{"formula": "Bi2SeS2", "sg": "Immm", "xc": "HSE06 with spin–orbit coupling", "300 K thermoelectric power (TEP) without doping [uV/K]": 37, "600 K thermoelectric power (TEP) without doping [uV/K]": -21, "900 K thermoelectric power (TEP) without doping [uV/K]": -57}
{"formula": "RbV5S8", "sg": "Cm, no. 8", "case": "at 300 K", "xc": "r2SCAN", "median heat-carrier speed in the most thermally conductive direction [km s⁻¹]": 2.0, "median relaxation time τ of the heat carriers in the direction of maximum thermal conductivity [ps]": 8.5}
{"formula": "Mg2PtO4", "sg": "Cmmm, no. 65", "xc": "PBEsol", "static k value": 9}
{"formula": "BiCu3Co4O12", "sg": "Im-3", "xc": "r²SCAN+U", "energy above the ground-state hull [meV atom⁻¹]": 61, "density [g/cm³]": 7.49, "formation energy with SOC [eV atom⁻¹]": -0.948}